Calculated properties

With DFT-r2SCAN, we obtain for hexagonal Y3Ni2In3 in #189 a position of the reflectivity dip of 390 nm and a R at the reflectance dip of 45 %.
Calculations on orthorhombic BaMg2Ir in #63 with DFT-r2SCAN yield a position of the reflectivity dip of 480 nm and a R at the reflectance dip of 49 %.
Calculations on tetragonal Mg2Ir5GeB2 in #127 with DFT-r2SCAN yield a position of the reflectivity dip of 690 nm and a R at the reflectance dip of 42 %.
Calculations on La2Ni4InP3 in P-4m2 with DFT-r2SCAN yield a position of the reflectivity dip of 670 nm and a R at the reflectance dip of 42 %.
With DFT-r2SCAN, we obtain for hexagonal Sc6IrSb2 in #189 a position of the reflectivity dip of 510 nm and a R at the reflectance dip of 34 %.
Calculations on AuBi in P63/mmc with r2SCAN+rVV10 yield a position of the reflectivity dip of 480 nm and a R at the reflectance dip of 49 %.
With DFT-r2SCAN, we obtain for Ti3Ir2Zn in P-3m1 a position of the reflectivity dip of 510 nm and a R at the reflectance dip of 44 %.
With DFT-r2SCAN, we obtain for cubic SrCa3Ni in #221 a position of the reflectivity dip of 550 nm and a R at the reflectance dip of 53 %.
With DFT-r2SCAN, we obtain for cubic Pr3InO in #221 a position of the reflectivity dip of 470 nm and a R at the reflectance dip of 56 %.
With DFT-r2SCAN, we obtain for orthorhombic Ca6Ga5Al in #65 a position of the reflectivity dip of 490 nm and a R at the reflectance dip of 47 %.
Calculations on tetragonal EuPd2Si2 in #139 with DFT-r2SCAN yield a position of the reflectivity dip of 420 nm and a R at the reflectance dip of 29 %.
With DFT-r2SCAN, we obtain for monoclinic Mg8PtAg2 in #12 a position of the reflectivity dip of 700 nm and a R at the reflectance dip of 69 %.
With DFT-r2SCAN, we obtain for cubic GaSn in #221 a position of the reflectivity dip of 720 nm and a R at the reflectance dip of 85 %.
Calculations on YTi2Si4 in Immm with DFT-r2SCAN yield a position of the reflectivity dip of 410 nm and a R at the reflectance dip of 42 %.
With DFT-r2SCAN, we obtain for trigonal MgIr2Zn3Si2 in #156 a position of the reflectivity dip of 450 nm and a R at the reflectance dip of 41 %.
With DFT-r2SCAN, we obtain for tetragonal PuSe2 (plutonium diselenide) in #129 a position of the reflectivity dip of 470 nm and a R at the reflectance dip of 22 %.
Calculations on Heusler Ni2MnSb in #225 with DFT-r2SCAN yield a position of the reflectivity dip of 620 nm and a R at the reflectance dip of 38 %.
Calculations on orthorhombic Ag3Au5 in #25 with DFT-r2SCAN yield a position of the reflectivity dip of 460 nm and a R at the reflectance dip of 39 %.
With DFT-r2SCAN, we obtain for monoclinic Ca3ZnGa3 in #12 a position of the reflectivity dip of 440 nm and a R at the reflectance dip of 46 %.
Calculations on Ba2PdS3 in Immm with r2SCAN+rVV10 yield a position of the reflectivity dip of 680 nm and a R at the reflectance dip of 17 %.
With DFT-r2SCAN, we obtain for tetragonal MgRhAuIn in #99 a position of the reflectivity dip of 430 nm and a R at the reflectance dip of 40 %.
With DFT-r2SCAN, we obtain for Y4Rh7As6 in Im-3m a position of the reflectivity dip of 710 nm and a R at the reflectance dip of 47 %.
With DFT-r2SCAN, we obtain for monoclinic Rh8Pt3 in #12 a position of the reflectivity dip of 400 nm and a R at the reflectance dip of 75 %.
Calculations on Cu3Au-type HfPt3 with DFT-r2SCAN yield a position of the reflectivity dip of 520 nm and a R at the reflectance dip of 51 %.